Calculated properties

DFT-r2SCAN predicts that Ca3MgO (calcium magnesium oxide) (Pm-3m) has a mass density of 2.19 g/cm^3, a decomposition energy (negative if stable) of 84 meV per atom, an atomisation energy per atom of 3.40 eV atom⁻¹ and a density of states at the Fermi level of 0.52 per eV per atom.